{"formula": "MnAu8In2", "sg": "C2/m", "xc": "r2SCAN", "energy above hull [meV/atom]": 49, "cohesive energy [eV/atom]": 3.36, "states at Fermi level [per eV per atom]": 0.29, "unenhanced Sommerfeld coefficient [mJ/(mol K²)]": 7.5, "density [g/cm³]": 15.51, "formation energy with spin-orbit coupling [eV/atom]": -0.144}
{"formula": "Zn₉Hf₂Y", "sg": "R3̄m", "xc": "r2SCAN", "energy above hull [meV/atom]": 0.0, "cohesive energy [eV/atom]": 2.83, "states at Fermi level [per eV per atom]": 0.46, "unenhanced Sommerfeld coefficient [mJ/(mol K²)]": 13.1, "density [g/cm³]": 8.81, "formation energy with spin-orbit coupling [eV/atom]": -0.319}
{"formula": "InNbHfC", "sg": "P3̄m1", "xc": "r2SCAN", "energy above hull [meV/atom]": 13, "cohesive energy [eV/atom]": 6.37, "states at Fermi level [per eV per atom]": 0.26, "unenhanced Sommerfeld coefficient [mJ/(mol K²)]": 2.40, "density [g/cm³]": 9.92, "formation energy with spin-orbit coupling [eV/atom]": -0.670}
{"formula": "Y₄CPS₂", "sg": "P2/m", "xc": "r2SCAN", "energy above hull [meV/atom]": 29, "cohesive energy [eV/atom]": 6.00, "states at Fermi level [per eV per atom]": 0.20, "unenhanced Sommerfeld coefficient [mJ/(mol K²)]": 3.76, "density [g/cm³]": 4.66}
{"formula": "MoFeNi6", "sg": "P4/mmm", "xc": "r2SCAN", "energy above hull [meV/atom]": 74, "cohesive energy [eV/atom]": 4.79, "states at Fermi level [per eV per atom]": 0.73, "unenhanced Sommerfeld coefficient [mJ/(mol K²)]": 13.76, "density [g/cm³]": 9.30}
{"formula": "Au₁₂AgMg₃", "sg": "P4/mmm", "xc": "r2SCAN", "energy above hull [meV/atom]": 12, "cohesive energy [eV/atom]": 3.38, "states at Fermi level [per eV per atom]": 0.28, "unenhanced Sommerfeld coefficient [mJ/(mol K²)]": 10.6, "density [g/cm³]": 15.24, "formation energy with spin-orbit coupling [eV/atom]": -0.318}
{"formula": "PtNb₄C₂", "sg": "Cmcm", "xc": "r2SCAN", "energy above hull [meV/atom]": 34, "cohesive energy [eV/atom]": 7.30, "states at Fermi level [per eV per atom]": 0.43, "unenhanced Sommerfeld coefficient [mJ/(mol K²)]": 7.07, "density [g/cm³]": 9.86, "formation energy with spin-orbit coupling [eV/atom]": -0.634}
{"formula": "Nb4ZnGaC2", "sg": "P-6m2", "xc": "r2SCAN", "energy above hull [meV/atom]": 45, "cohesive energy [eV/atom]": 6.18, "states at Fermi level [per eV per atom]": 0.37, "unenhanced Sommerfeld coefficient [mJ/(mol K²)]": 7.04, "density [g/cm³]": 7.59}
{"formula": "ZnIr₂RhMg₂Y₃", "sg": "Amm2", "xc": "r2SCAN", "energy above hull [meV/atom]": 13, "cohesive energy [eV/atom]": 4.82, "states at Fermi level [per eV per atom]": 0.48, "unenhanced Sommerfeld coefficient [mJ/(mol K²)]": 10.26, "density [g/cm³]": 8.06, "formation energy with spin-orbit coupling [eV/atom]": -0.698}
{"formula": "InZn₂IrBa", "sg": "P4/mmm", "xc": "r2SCAN", "energy above hull [meV/atom]": 38, "cohesive energy [eV/atom]": 3.31, "states at Fermi level [per eV per atom]": 0.44, "unenhanced Sommerfeld coefficient [mJ/(mol K²)]": 5.20, "density [g/cm³]": 7.69, "formation energy with spin-orbit coupling [eV/atom]": -0.408}
{"formula": "Pt₂YSi₂", "sg": "Fmmm", "xc": "r2SCAN", "energy above hull [meV/atom]": 64, "cohesive energy [eV/atom]": 6.07, "states at Fermi level [per eV per atom]": 0.38, "unenhanced Sommerfeld coefficient [mJ/(mol K²)]": 4.50, "density [g/cm³]": 10.37, "formation energy with spin-orbit coupling [eV/atom]": -1.086}
{"formula": "Ga₂NiZr", "sg": "Cmcm", "xc": "r2SCAN", "energy above hull [meV/atom]": 0.0, "cohesive energy [eV/atom]": 4.65, "states at Fermi level [per eV per atom]": 0.48, "unenhanced Sommerfeld coefficient [mJ/(mol K²)]": 4.56, "density [g/cm³]": 7.86}
{"formula": "PtNi₂Sc", "sg": "P4/mmm", "xc": "r2SCAN", "energy above hull [meV/atom]": 0.0, "cohesive energy [eV/atom]": 5.44, "states at Fermi level [per eV per atom]": 0.59, "unenhanced Sommerfeld coefficient [mJ/(mol K²)]": 5.56, "density [g/cm³]": 10.9, "formation energy with spin-orbit coupling [eV/atom]": -0.673}
{"formula": "Sn₃Ti₅N", "sg": "P6₃/mcm", "xc": "r2SCAN", "energy above hull [meV/atom]": 23, "cohesive energy [eV/atom]": 4.96, "states at Fermi level [per eV per atom]": 0.70, "unenhanced Sommerfeld coefficient [mJ/(mol K²)]": 14.76, "density [g/cm³]": 6.72, "formation energy with spin-orbit coupling [eV/atom]": -0.739}
{"formula": "GaLa₂Ge", "sg": "Amm2", "xc": "r2SCAN", "energy above hull [meV/atom]": 25, "cohesive energy [eV/atom]": 4.51, "states at Fermi level [per eV per atom]": 0.46, "unenhanced Sommerfeld coefficient [mJ/(mol K²)]": 4.28, "density [g/cm³]": 6.32}
{"formula": "CuPt₃Y₂Ge₄", "sg": "P4̄m2", "xc": "r2SCAN", "energy above hull [meV/atom]": 1, "cohesive energy [eV/atom]": 5.32, "states at Fermi level [per eV per atom]": 0.42, "unenhanced Sommerfeld coefficient [mJ/(mol K²)]": 10.0, "density [g/cm³]": 10.25, "formation energy with spin-orbit coupling [eV/atom]": -0.840}
{"formula": "Zr4TiNi", "sg": "P4/mcc", "xc": "r2SCAN", "energy above hull [meV/atom]": 121, "cohesive energy [eV/atom]": 5.39, "states at Fermi level [per eV per atom]": 1.38, "unenhanced Sommerfeld coefficient [mJ/(mol K²)]": 19.44, "density [g/cm³]": 6.46}
{"formula": "ZnRu₂Mn", "sg": "P4/mmm", "xc": "r2SCAN", "energy above hull [meV/atom]": 49, "cohesive energy [eV/atom]": 4.39, "states at Fermi level [per eV per atom]": 0.44, "unenhanced Sommerfeld coefficient [mJ/(mol K²)]": 4.12, "density [g/cm³]": 10.08}
{"formula": "AlAu₆Ag₁₂", "sg": "R3̄", "xc": "r2SCAN", "energy above hull [meV/atom]": 52, "cohesive energy [eV/atom]": 3.13, "states at Fermi level [per eV per atom]": 0.31, "unenhanced Sommerfeld coefficient [mJ/(mol K²)]": 14.1, "density [g/cm³]": 12.29, "formation energy with spin-orbit coupling [eV/atom]": -0.052}
{"formula": "AlGa₄La", "sg": "Cmcm", "xc": "r2SCAN", "energy above hull [meV/atom]": 119, "cohesive energy [eV/atom]": 3.50, "states at Fermi level [per eV per atom]": 0.39, "unenhanced Sommerfeld coefficient [mJ/(mol K²)]": 5.46, "density [g/cm³]": 6.09}
{"formula": "Mg₂YCa", "sg": "Fm3̄m", "xc": "r2SCAN", "energy above hull [meV/atom]": 30, "cohesive energy [eV/atom]": 2.48, "states at Fermi level [per eV per atom]": 0.77, "unenhanced Sommerfeld coefficient [mJ/(mol K²)]": 7.20, "density [g/cm³]": 2.52}
{"formula": "Y2Pd4Ga3", "sg": "Cmce", "xc": "r2SCAN", "energy above hull [meV/atom]": 0.0, "cohesive energy [eV/atom]": 4.57, "states at Fermi level [per eV per atom]": 0.49, "unenhanced Sommerfeld coefficient [mJ/(mol K²)]": 10.35, "density [g/cm³]": 8.42}
{"formula": "CdPtPd₂", "sg": "Cmmm", "xc": "r2SCAN", "energy above hull [meV/atom]": 7, "cohesive energy [eV/atom]": 4.03, "states at Fermi level [per eV per atom]": 0.62, "unenhanced Sommerfeld coefficient [mJ/(mol K²)]": 5.84, "density [g/cm³]": 13.64, "formation energy with spin-orbit coupling [eV/atom]": -0.287}
{"formula": "dinickel phosphide (Ni2P)", "sg": "Pnma", "xc": "r2SCAN", "energy above hull [meV/atom]": 55, "cohesive energy [eV/atom]": 4.70, "states at Fermi level [per eV per atom]": 0.66, "unenhanced Sommerfeld coefficient [mJ/(mol K²)]": 4.71, "density [g/cm³]": 7.48, "measured": "Ni2P (hexagonal, P-62m): density 7.33 g/cm³"}